DFT results

We ran r2SCAN with spin-orbit coupling on BaPdSb (barium palladium antimonide) in P213 and found that its mean spin splitting at the Fermi level in r2SCAN is 32 meV.
We ran r2SCAN with spin-orbit coupling on TaMo2S6 (tantalum molybdenum sulfide) in Cm and found that its mean spin splitting at the Fermi level in r2SCAN is 126 meV.
When intermetallic Nb2Pt3Sn3 in R3m is calculated with r2SCAN with spin-orbit coupling, the mean spin splitting at the Fermi level in r2SCAN is 75 meV.